rVV10 gives HfTe2 in R-3m, no. 166 a cell volume (hexagonal axes, 9 atoms) of 290.2 Å³. DFT-PBEsol gives ordered Sc0.5Al0.5YN2 in P2/m, no. 10 a cell volume of 96.66 Å³ and a number of atoms in the cell of 8. DFT-PBEsol predicts that NiPdSi2 in Pmc21, no. 26 has a cell volume of 105.3 Å³ and a number of formula units Z of 2. SevenNet-0 (machine-learned potential) gives Nb2O2F3 in C2/c a cell volume of 383.2 Å³, a number of formula units Z of 4 and a volume per atom of 13.69 Å³. r2SCAN+rVV10 gives V2OS3 in P21/m, no. 11 a cell volume (12 atoms) of 202.1 Å³. DFT-PBEsol gives GaVO4 in P2/c a cell volume (Z = 2) of 115.7 Å³. optPBE-vdW gives ordered BeCu2Si0.5Ge0.5Se4 in Imm2, no. 44 a cell volume of 674.0 Å³ and a number of atoms in the cell of 32. OFR2 predicts that YScC3N6 in Cm, no. 8 has a cell volume (Z = 2) of 257.1 Å³.